Calculated properties

r2SCAN meta-GGA gives orthorhombic sodium hydrogen cyanamide (space group Pbcm) an electron Frohlich coupling of 3.53, an electron polaron binding of 169 meV, an electron polaron mass of 1.6 m_e, a hole Frohlich coupling of 9.85 and a mean longitudinal polar phonon of 45 meV.
r2SCAN+rVV10 and r2SCAN predicts that trigonal Bi$_2$Ca$_2$Sr (space group P$\bar{3}$m1) has an electron Frohlich coupling of 1.08, an electron polaron binding of 20 meV, an electron polaron mass of 0.72 m_e, a hole Frohlich coupling of 1.05, a hole polaron binding of 19 meV and a hole polaron mass of 0.51 m_e.
r2SCAN meta-GGA gives rhombohedral octalithium stannate (space group R$\bar{3}$) an electron Frohlich coupling of 2.48, an electron polaron binding of 200 meV, an electron polaron mass of 1.0 m_e and a mean longitudinal polar phonon of 78 meV.
r2SCAN meta-GGA predicts that rhombohedral GaInZn$_3$O$_6$ (space group R3m) has an electron Frohlich coupling of 1.01, an electron polaron binding of 67 meV, an electron polaron mass of 0.27 m_e, a hole Frohlich coupling of 3.55 and a hole polaron binding of 243 meV.
r2SCAN+rVV10 and r2SCAN gives alpha-vanadium(V) oxide an electron Frohlich coupling of 2.80, an electron polaron binding of 255 meV, a hole Frohlich coupling of 3.10, a hole polaron binding of 292 meV and a mean longitudinal polar phonon of 88 meV.
r2SCAN meta-GGA gives y-yttrium pyrosilicate an electron Frohlich coupling of 2.19, an electron polaron binding of 157 meV, an electron polaron mass of 0.76 m_e, a hole Frohlich coupling of 7.72 and a mean longitudinal polar phonon of 70 meV.
r2SCAN+rVV10 and r2SCAN predicts that orthorhombic SnZrSe$_4$ (space group Imm2) has an electron Frohlich coupling of 1.01, an electron polaron binding of 19 meV, an electron polaron mass of 0.56 m_e, a hole Frohlich coupling of 1.05, a hole polaron binding of 20 meV and a hole polaron mass of 0.68 m_e.
r2SCAN meta-GGA gives Li2O (space group Pnma) an electron Frohlich coupling of 3.23, an electron polaron binding of 272 meV, an electron polaron mass of 1.6 m_e and a mean longitudinal polar phonon of 81 meV.
r2SCAN meta-GGA predicts that tetragonal Al$_2$CS (space group I$\bar{4}$2d) has an electron Frohlich coupling of 0.523, an electron polaron binding of 39 meV, an electron polaron mass of 0.36 m_e, a hole Frohlich coupling of 0.928 and a hole polaron binding of 69 meV.